Calculated properties

We ran PBEsol+DMFT on Nb3Ru (space group Fm-3m) and found that its γ$_{el}$ is 5.980 mJ/(mol K²).

When B20 CoSi is calculated with PBEsol+DMFT, the γ$_{el}$ is 0.996 mJ/(mol K²). Measurements on it find a Sommerfeld coefficient of 1.1 mJ/(mol K²) (B20).

When tetragonal FeIn$_5$Y (space group P4/mmm, tetragonal) is calculated with PBEsol+DMFT (remark: not the ground state), the γ$_{el}$ is 21.777 mJ/(mol K²).

We ran PBEsol+DMFT on orthorhombic O$_4$PdPtRb$_2$ (space group Amm2, orthorhombic) and found that its γ$_{el}$ is 30.624 mJ/(mol K²).

We ran PBEsol+DMFT on orthorhombic Ni$_2$YZn$_3$ (space group Cmmm, orthorhombic) and found that its γ$_{el}$ is 9.180 mJ/(mol K²).

When tetragonal NbPdPtTi$_3$ (space group I4/mmm, tetragonal) is calculated with PBEsol+DMFT, the γ$_{el}$ is 22.074 mJ/(mol K²).

We ran PBEsol+DMFT on NiAs-type NbS (space group P63/mmc) and found that its γ$_{el}$ is 3.588 mJ/(mol K²).

When scheelite CrErO$_4$(001) surface (film thickness 5.6 Å) is calculated with PBEsol+DMFT, the γ$_{el}$ is 40.074 mJ/(mol K²).

When tetragonal Al$_4$Nb$_2$Y (space group I4/mmm, tetragonal) is calculated with PBEsol+DMFT, the γ$_{el}$ is 8.596 mJ/(mol K²).

When monoclinic AlRh$_2$Si$_2$ (space group C2/m, monoclinic) is calculated with PBEsol+DMFT, the γ$_{el}$ is 2.620 mJ/(mol K²).

We ran PBEsol+DMFT on monoclinic CoRh$_2$Se$_4$ (space group C2/m, monoclinic) (+5.4% shear deformation between [001] and [010]) and found that its γ$_{el}$ is 15.029 mJ/(mol K²).

We ran PBEsol+DMFT on BaVP2 (space group P4/nmm) and found that its γ$_{el}$ is 12.724 mJ/(mol K²).

We ran PBEsol+DMFT on WNb (space group Fd-3m) and found that its γ$_{el}$ is 2.972 mJ/(mol K²).

When orthorhombic CuLa$_3$Ni (space group Cmcm, orthorhombic) is calculated with PBEsol+DMFT, the γ$_{el}$ is 17.460 mJ/(mol K²).

When tetragonal Fe$_4$GaTi$_3$(110) surface (space group P4/mmm, tetragonal) (film thickness 4.1 Å) is calculated with PBEsol+DMFT, the γ$_{el}$ is 71.568 mJ/(mol K²).

We ran PBEsol+DMFT on cubic BaO$_4$Pd$_3$ (space group Pm-3n, cubic) and found that its γ$_{el}$ is 4.792 mJ/(mol K²).